DFT results

Calculations on K2ClF6 (C2/m) with r²SCAN yield a ΔE_hull of 38 meV per atom, a cohesive energy of 2.61 eV per atom and a theoretical density of 2.81 g cm⁻³.